vdW-DF3-opt2 predicts that tetragonal yttrium disilicide (-0.5% equibiaxial strain in (110)) has a mean density of states in a window of roughly ±0.2 eV centred on E_F of 0.382 states/eV per atom, an energy relative to the unstrained structure of 0.665 meV/atom and an average in-plane normal stress (+ tensile, − compressive) of -0.983 GPa.
LDA gives Nb₂MoS₂Se₄ (space group P3m1, #156) a mean density of states in a window of roughly ±0.2 eV centred on E_F of 0.611 states/eV per atom.
WC gives Ba₂Pd₄AuSb₃ (space group P4̄m2, #115) a mean density of states in a window of roughly ±0.2 eV centred on E_F of 0.505 states/eV per atom.
GGA-PBEsol gives SnGe (space group R-3m) (at 2 GPa) a mean density of states in a window of roughly ±0.2 eV centred on E_F of 0.176 states/eV per atom and a Fermi-surface average of v_F of 5.152 10⁵ m/s.
GGA-PBEsol gives Ti₂V₂CN₃ (space group Cmmm, #65) a mean density of states in a window of roughly ±0.2 eV centred on E_F of 0.520 states/eV per atom.
HSE06 predicts that Mo3C (space group Immm) has a mean density of states in a window of roughly ±0.2 eV centred on E_F of 0.550 states/eV per atom and a Fermi-surface average of v_F of 5.336 10⁵ m/s.
vdW-DF3-opt1 gives TiHf₃ (space group P4/mmm, #123) a mean density of states in a window of roughly ±0.2 eV centred on E_F of 1.670 states/eV per atom and a Fermi-surface average of v_F of 3.143 10⁵ m/s.
r²SCAN predicts that Zr₂NbIn (space group P4/mmm, #123) has a mean density of states in a window of roughly ±0.2 eV centred on E_F of 0.965 states/eV per atom, a Fermi-surface average of v_F of 3.620 10⁵ m/s, a Drude plasma energy ħω_p averaged over directions of 4.372 eV, a basal-plane Drude plasma energy ħω_p of 4.947 eV, a product of resistivity and electron mean free path, averaged over directions of 11.22 10⁻¹⁶ Ω m² and an in-plane ρλ product of 8.842 10⁻¹⁶ Ω m².
LDA predicts that TiW₂Mn (space group P4/nmm, #129) has a mean density of states in a window of roughly ±0.2 eV centred on E_F of 0.597 states/eV per atom.
HSE06 predicts that Sc4CNO2 (space group I4/mmm) has a mean density of states in a window of roughly ±0.2 eV centred on E_F of 0.149 states/eV per atom.
r²SCAN predicts that Sc₃As₂S (space group Immm, #71) (under 15 GPa) has a mean density of states in a window of roughly ±0.2 eV centred on E_F of 0.251 states/eV per atom.
rev-vdW-DF2 predicts that CaAg₃Ga₂ (space group Cmmm, #65) (+1% equibiaxial strain in (001)) has a mean density of states in a window of roughly ±0.2 eV centred on E_F of 0.359 states/eV per atom, an energy relative to the unstrained structure of 1.595 meV/atom and an average in-plane normal stress (+ tensile, − compressive) of 1.176 GPa.
GGA-PBEsol gives MgFe₄Ga₃ (space group R3̄m, #166) (under 8 GPa) a mean density of states in a window of roughly ±0.2 eV centred on E_F of 1.175 states/eV per atom, an electron spin polarization in an energy window around E_F of -70.03 % and a maximum spin magnetic moment on a single atom of 1.414 Bohr magnetons.
GGA-PBEsol gives NbTaV (space group Imma, #74) ([100], [001] shear strain component = +4.5%) a mean density of states in a window of roughly ±0.2 eV centred on E_F of 1.253 states/eV per atom, an energy relative to the unstrained structure of 5.478 meV/atom and a τ_shear of 2.301 GPa.
r²SCAN gives Fe3Pt2Ni3 (space group P-4m2) a mean density of states in a window of roughly ±0.2 eV centred on E_F of 0.713 states/eV per atom, an electron spin polarization in an energy window around E_F of -63.80 % and a maximum spin magnetic moment on a single atom of 3.194 Bohr magnetons.
r²SCAN gives ZrTa₂VSi₂ (space group Cm, #8) a mean density of states in a window of roughly ±0.2 eV centred on E_F of 0.689 states/eV per atom and a product of resistivity and electron mean free path, averaged over directions of 13.08 10⁻¹⁶ Ω m².
r2SCAN+rVV10 predicts that ScPt₅P (space group P4/mmm, #123) has a mean density of states in a window of roughly ±0.2 eV centred on E_F of 0.192 states/eV per atom.
LDA gives ZrInSn2 (space group P4/mmm) a mean density of states in a window of roughly ±0.2 eV centred on E_F of 0.723 states/eV per atom and a Fermi-surface average of v_F of 5.521 10⁵ m/s.
HSE06+D3(BJ) predicts that TiSnSe₄ (space group C2/m, #12) (+2.4% biaxial strain in (100), no Poisson relaxation) has a mean density of states in a window of roughly ±0.2 eV centred on E_F of 0.124 states/eV per atom, an energy relative to the unstrained structure of 12.10 meV/atom and an average in-plane normal stress (+ tensile, − compressive) of 3.364 GPa.
HSE06 predicts that LaRuSi₂ (space group Cmcm, #63) (keeping the LaFeSi₂ lattice) has a mean density of states in a window of roughly ±0.2 eV centred on E_F of 0.374 states/eV per atom.
GGA-PBEsol gives Ir2Co7Ni (space group P3m1) (at 20 GPa) a mean density of states in a window of roughly ±0.2 eV centred on E_F of 1.067 states/eV per atom, an electron spin polarization in an energy window around E_F of -9.11 % and a maximum spin magnetic moment on a single atom of 1.601 Bohr magnetons.
r²SCAN predicts that MgLaAgSi₂(100) surface (space group I4̄m2, #119) (thickness t = 4.2 Å) has a mean density of states in a window of roughly ±0.2 eV centred on E_F of 0.409 states/eV per atom.
GGA-PBEsol gives WMo₅Al₂ (space group P4̄m2, #115) a mean density of states in a window of roughly ±0.2 eV centred on E_F of 0.439 states/eV per atom.
r²SCAN predicts that TaNbCN (space group P3̄m1, #164) has a mean density of states in a window of roughly ±0.2 eV centred on E_F of 0.488 states/eV per atom.